Simulation summary

Within r2SCAN+rVV10 shifted to the HSE06 gap, Rb3AlBi2 [Ibam] is found to have a long-wavelength index of refraction of 2.90, an electronic part of the relative permittivity (εel) of 8.42, a 589 nm refractive index of 3.11, a Δn(λ → ∞) of 0.178, a double refraction for 589 nm light of 0.321 and a photon energy at which the direct absorption coefficient reaches 1 μm⁻¹ of 0.93 eV.

RbSmO2 [R-3m] was studied in r2SCAN shifted to the HSE06 gap, where its long-wavelength index of refraction equals 1.85, its electronic part of the relative permittivity (εel) equals 3.42, its 589 nm refractive index equals 1.88, its Δn(λ → ∞) equals 0.075, its double refraction for 589 nm light equals 0.081 and its Abbe's number equals 38.

C12H24Ca2N6NiO24 [P-1] was studied in r2SCAN+U+rVV10 shifted to the HSE06 gap, where its long-wavelength index of refraction equals 1.65, its electronic part of the relative permittivity (εel) equals 2.74, its 589 nm refractive index equals 1.68, its Δn(λ → ∞) equals 0.240, its double refraction for 589 nm light equals 0.263 and its Abbe's number equals 31.

RbNaYCl5 [C2/c] was studied in r2SCAN+rVV10 shifted to the HSE06 gap, where its long-wavelength index of refraction equals 1.61, its electronic part of the relative permittivity (εel) equals 2.61, its 589 nm refractive index equals 1.64, its Δn(λ → ∞) equals 0.019, its double refraction for 589 nm light equals 0.021 and its Abbe's number equals 42.

Within r2SCAN+rVV10 shifted to the HSE06 gap, BeSb2F12 [P1] is found to have a long-wavelength index of refraction of 1.47, an electronic part of the relative permittivity (εel) of 2.15, a 589 nm refractive index of 1.47, a Δn(λ → ∞) of 0.010, a double refraction for 589 nm light of 0.010 and an Abbe's number of 81.

Measurements on NH4NaSO4·2H2O (P212121) find a refractive index of 1.452 (lecontite, at 589 nm, middle principal value). Within r2SCAN+rVV10 shifted to the HSE06 gap, NH4NaSO4·2H2O [P212121] is found to have a long-wavelength index of refraction of 1.48, an electronic part of the relative permittivity (εel) of 2.19, a 589 nm refractive index of 1.49, a Δn(λ → ∞) of 0.032, a double refraction for 589 nm light of 0.032 and an Abbe's number of 85.

K2PtCl3F [Amm2] was studied in r2SCAN+rVV10 shifted to the HSE06 gap, where its long-wavelength index of refraction equals 1.74, its electronic part of the relative permittivity (εel) equals 3.03, its 589 nm refractive index equals 1.77, its Δn(λ → ∞) equals 0.159, its double refraction for 589 nm light equals 0.171 and its Abbe's number equals 34.

SrAlSnH [P3m1] was studied in r2SCAN shifted to the HSE06 gap, where its long-wavelength index of refraction equals 3.45, its electronic part of the relative permittivity (εel) equals 11.9, its 589 nm refractive index equals 4.79, its Δn(λ → ∞) equals 0.488, its double refraction for 589 nm light equals 1.252 and its photon energy at which the direct absorption coefficient reaches 1 μm⁻¹ equals 1.68 eV.

C30H30O4 [P-1] was studied in r2SCAN+rVV10 shifted to the HSE06 gap, where its long-wavelength index of refraction equals 1.93, its electronic part of the relative permittivity (εel) equals 3.74, its Δn(λ → ∞) equals 0.375, its double refraction for 589 nm light equals 1.708, its photon energy at which the direct absorption coefficient reaches 1 μm⁻¹ equals 1.80 eV and its calculated absorption threshold measured from the band-gap energy equals 0.05 eV.

Within r2SCAN+rVV10 shifted to the HSE06 gap, Cd2SnCl8 [I-42m] is found to have a long-wavelength index of refraction of 1.75, an electronic part of the relative permittivity (εel) of 3.06, a 589 nm refractive index of 1.78, a Δn(λ → ∞) of 0.005, a double refraction for 589 nm light of 0.005 and an Abbe's number of 32.

Within r2SCAN+rVV10 shifted to the HSE06 gap, C6H7IO3 [P2_1] is found to have a long-wavelength index of refraction of 1.82, an electronic part of the relative permittivity (εel) of 3.32, a 589 nm refractive index of 1.89, a Δn(λ → ∞) of 0.416, a double refraction for 589 nm light of 0.519 and an Abbe's number of 15.

Within r2SCAN+U+rVV10 shifted to the HSE06 gap, KAgMnBr4 [P2_1/m] is found to have a long-wavelength index of refraction of 1.85, an electronic part of the relative permittivity (εel) of 3.43, a 589 nm refractive index of 1.89, a Δn(λ → ∞) of 0.042, a double refraction for 589 nm light of 0.044 and an Abbe's number of 28.

Rb2KCrI6 [R-3] was studied in r2SCAN+U+rVV10 shifted to the HSE06 gap, where its long-wavelength index of refraction equals 2.00, its electronic part of the relative permittivity (εel) equals 3.99, its 589 nm refractive index equals 2.29, its Δn(λ → ∞) equals 0.009, its double refraction for 589 nm light equals 0.061 and its photon energy at which the direct absorption coefficient reaches 1 μm⁻¹ equals 2.22 eV.

Within r2SCAN+U shifted to the HSE06 gap, Mn2SnO4 [Pbam] is found to have a long-wavelength index of refraction of 2.00, an electronic part of the relative permittivity (εel) of 4.01, a 589 nm refractive index of 2.05, a Δn(λ → ∞) of 0.024, a double refraction for 589 nm light of 0.021 and a photon energy at which the direct absorption coefficient reaches 1 μm⁻¹ of 3.31 eV.

Within r2SCAN shifted to the HSE06 gap, Nd6CdSi2S14 [P3] is found to have a long-wavelength index of refraction of 2.52, an electronic part of the relative permittivity (εel) of 6.34, a 589 nm refractive index of 2.66, a Δn(λ → ∞) of 0.000, a double refraction for 589 nm light of 0.004 and an Abbe's number of 13.

Within r2SCAN shifted to the HSE06 gap, LaHfNbO6 [P-31c] is found to have a long-wavelength index of refraction of 2.03, an electronic part of the relative permittivity (εel) of 4.14, a 589 nm refractive index of 2.08, a Δn(λ → ∞) of 0.080, a double refraction for 589 nm light of 0.086 and an Abbe's number of 33.